DFT results

[PBEsol] rhombohedral GaBPAs in R3m, no. 160: cell volume V (hexagonal axes) = 201.0 Å³, number of atoms in the cell = 12